Computed values

HSE06 gives the Ga_B defect (site 2 of 2) in Al2B3N5 (I-4m2, no. 119) (6.67% Ga doping) a calculated largest gap near EF of 3.835 eV and a calculated energy gap between occupied and unoccupied states of 3.835 eV.
LDA predicts that Ba2VN3 (barium vanadium nitride) (Cmce, no. 64) has a calculated largest gap near EF of 1.435 eV and a calculated energy gap between occupied and unoccupied states of 1.435 eV.